tetragonal Ag4TeO5 (space group #87) / SevenNet-0 (machine-learned potential) / unit cell volume (Z = 2): 292.2 Å³
tetragonal AlHf2 (space group #140) / PET-OMat-S (machine-learned potential) / unit cell volume (Z = 4): 244.5 Å³